{"compound": "ordered Rb0.5Li0.5Cl", "space_group": "#140", "method": "r2SCAN+rVV10", "net moment [μB per atom]": 0.00}
{"compound": "Zr4CN3", "space_group": "P4/mmm", "system": "on the lattice of Ti4CN3", "method": "GGA-PBEsol", "resistivity at 300 K [μΩ cm]": 6.5}